Computed values

With r2SCAN+rVV10, we obtain for C4H14MoN2S4 (P-1) a hole mass 5° off [10−1] of 2.8 m_e, a hole mass 17° off [101] of 8.9 m_e and a hole mass 5° off the (010) normal of 28 m_e.
With r2SCAN, we obtain for Li2SeO4·H2O (P2_1) a hole mass 5° off [101] of 13 m_e and a b-axis hole effective mass of 26 m_e.
Calculations on Co2Mn3O8 (Pmn2_1) with r2SCAN+U yield a hole effective mass along the a axis of 7.0 m_e, a b-axis hole effective mass of 8.2 m_e and a c-axis hole mass mh,c of 17 m_e.
Calculations on Rb3Ag3P2 (R-3m) with r2SCAN+rVV10 yield a m* of holes parallel to the (001) plane of 0.96 m_e and a c-axis hole mass mh,c of 1.6 m_e.
Calculations on Tb(HSeO3)(SeO3)·2H2O (P212121) with r2SCAN+rVV10 yield a b-axis hole effective mass of 3.3 m_e, a hole effective mass along the a axis of 7.1 m_e and a c-axis hole mass mh,c of 49 m_e.
Calculations on Sr2ZnO2Br2 (I4/mmm) with r2SCAN+rVV10 yield a m* of holes parallel to the (001) plane of 0.49 m_e.
With r2SCAN+rVV10, we obtain for C8H12BiCu2I5N4 (P-1) a mh at 2° to [100] of 13 m_e.
Calculations on ZnInGaTe2S2 (C2) with r2SCAN+rVV10 yield a mh at 2° to [100] of 0.15 m_e, a b-axis hole effective mass of 1.1 m_e and a hole effective mass at 2° from the normal to the ab plane of 6.4 m_e.
With r2SCAN, we obtain for Na2Hg3S4 (Pbca) a b-axis hole effective mass of 0.74 m_e, a hole effective mass along the a axis of 1.3 m_e and a c-axis hole mass mh,c of 30 m_e.
With r2SCAN+U+rVV10, we obtain for CsCaCrCl6 (P312) a m* of holes parallel to the (001) plane of 13 m_e and a c-axis hole mass mh,c of 19 m_e.
With r2SCAN, we obtain for Sr5VN5 (Pbcm) a c-axis hole mass mh,c of 3.3 m_e, a b-axis hole effective mass of 4.6 m_e and a hole effective mass along the a axis of 16 m_e.
Calculations on Li2WF6 (P4_2/mnm) with r2SCAN+U yield a m* of holes parallel to the (001) plane of 6.2 m_e and a c-axis hole mass mh,c of 6.8 m_e.
With r2SCAN+rVV10, we obtain for BaRuCl6 (C2/c) a c-axis hole mass mh,c of 2.5 m_e and a b-axis hole effective mass of 5.1 m_e.
Calculations on AlGeSe3 (P-31m) with r2SCAN+rVV10 yield a m* of holes parallel to the (001) plane of 1.1 m_e and a c-axis hole mass mh,c of 0.89 m_e.
With r2SCAN, we obtain for K2RaAm2O7 (I4/mmm) a m* of holes parallel to the (001) plane of 6.1 m_e and a c-axis hole mass mh,c of 31 m_e.
Calculations on ordered Na0.8Li0.2Br (R-3m) with r2SCAN+rVV10 yield a m* of holes parallel to the (001) plane of 3.3 m_e and a c-axis hole mass mh,c of 3.3 m_e.
Calculations on BaSr2PbBr8 (Pmmm) with r2SCAN+rVV10 yield a hole effective mass along the a axis of 0.95 m_e, a c-axis hole mass mh,c of 0.97 m_e and a b-axis hole effective mass of 1.3 m_e.
Calculations on Sb(HF2)F4 (C2/m) with r2SCAN+rVV10 yield an effective hole mass along a direction tilted 5° from the c axis of 2.2 m_e, a b-axis hole effective mass of 4.6 m_e and a hole effective mass at 5° from the normal to the bc plane of 16 m_e.
Calculations on AsPO4 (Pnma) with r2SCAN+rVV10 yield a b-axis hole effective mass of 3.1 m_e, a hole effective mass along the a axis of 3.5 m_e and a c-axis hole mass mh,c of 9.3 m_e.
Calculations on CsMgPdF6 (Imma) with r2SCAN yield a b-axis hole effective mass of 1.1 m_e, a c-axis hole mass mh,c of 17 m_e and a hole effective mass along the a axis of 41 m_e.
Calculations on C20H12MnN2O4 (C2/c) with r2SCAN+rVV10 yield a hole effective mass along the a axis of 7.2 m_e and a b-axis hole effective mass of 19 m_e.
Calculations on RbNp3O9 (Pm) with r2SCAN yield a b-axis hole effective mass of 1.4 m_e and a hole mass 7° off [101] of 23 m_e.
With r2SCAN+rVV10, we obtain for Cs2Au2SeS (Amm2) a hole effective mass along the a axis of 0.59 m_e, a b-axis hole effective mass of 1.0 m_e and a c-axis hole mass mh,c of 3.9 m_e.
With r2SCAN+U, we obtain for NiTi2O2(PO4)2 (P2_1/c) a hole effective mass at 18° from the normal to the bc plane of 3.0 m_e, an effective hole mass along a direction tilted 18° from the c axis of 6.3 m_e and a b-axis hole effective mass of 8.3 m_e.